DFT results

| formula | symmetry | theory | result |
|---|---|---|---|
| orthorhombic TaPtS5 | Cmcm, orthorhombic | r²SCAN+rVV10 | abs. cross section per particle volume (small sphere in water, 400–700 nm) 11 μm²/μm³; abs. cross section per particle volume (small sphere in water, 700–1350 nm) 6.0 μm²/μm³ |
| orthorhombic YMgInS4 | Imma, orthorhombic | DFT (r2SCAN) | C44 35.1 GPa; C55 35.9 GPa; C66 17.8 GPa |